Computed values

When triclinic Cl8H2TlW (P-1) is calculated with r2SCAN+U+rVV10, the mean spins with what they induce (W) is 1 μB.
When rokühnite (FeCl2·2H2O) is calculated with r2SCAN+U+rVV10, the mean spins with what they induce (Fe) is 4 μB.
When KTc2O2F9 (P2/c) is calculated with r2SCAN+rVV10, the mean spins with what they induce (Tc) is 1 μB.
When orthorhombic EuI3Rb (Cmcm) is calculated with r2SCAN+U, the mean spins with what they induce (Eu) is 6.96 μB.
We ran r²SCAN on trigonal Ba3MoNb2O9 (P-3m1) and found that its mean spins with what they induce (Mo) is 1.99 μB.
When monoclinic Mn2Se8Zr3 (C2/m) is calculated with r2SCAN+rVV10, the mean spins with what they induce (Mn) is 5 μB.
When monoclinic CrNbO4 (P2/c) is calculated with r2SCAN+U, the mean spins with what they induce (Cr) is 3 μB.
When K2MnRh2S6 (C2/m) is calculated with r²SCAN, the mean spins with what they induce (Mn) is 3 μB.
When triclinic CrPS4 (P-1) is calculated with r2SCAN+rVV10, the mean spins with what they induce (Cr) is 3 μB.
We ran r²SCAN on AgCrS2 (R3m) and found that its mean spins with what they induce (Cr) is 3 μB.
When CaV4O9 (P4/n) is calculated with r2SCAN+U, the mean spins with what they induce (V) is 1 μB.
We ran r2SCAN+U on orthorhombic BiCa2EuNa3Sb2 (Amm2) and found that its mean spins with what they induce (Eu) is 6.98 μB.
We ran r²SCAN on rhombohedral F6HgKNa2 (R3) and found that its mean spins with what they induce (Hg) is 1 μB.
We ran r²SCAN on tetragonal CsLiMnTe2 (I-4m2) and found that its mean spins with what they induce (Mn) is 4.86 μB.
We ran r²SCAN on Na5CoO2S (P4/mmm) and found that its mean spins with what they induce (Co) is 2 μB.
We ran r²SCAN on CoInZrSe3 (Cmcm) and found that its mean spins with what they induce (Co) is 1.92 μB.
We ran r2SCAN+U on trigonal As2EuO6 (P-31m) and found that its mean spins with what they induce (Eu) is 7 μB.
We ran r²SCAN on Ca3Cr2O7 (I4/mmm) and found that its mean spins with what they induce (Cr) is 1.88 μB.
We ran r²SCAN on Sr2FeTiO6 (Fm-3m) and found that its mean spins with what they induce (Fe) is 3.96 μB.
We ran r2SCAN+rVV10 on NaCrGeSe3 (P21/m) and found that its mean spins with what they induce (Cr) is 3 μB.
We ran r2SCAN+U on Zn2MnTaO6 (P1) and found that its mean spins with what they induce (Mn) is 4 μB.